tetragonal Fe₃Sr₄O₁₀ (space group I4/mmm) was studied in Meep, on r²SCAN, where its wire-grid polarizer extinction ratio at 248 nm equals 4.7 dB and its wire-grid polarizer transmittance at 248 nm equals 62 %.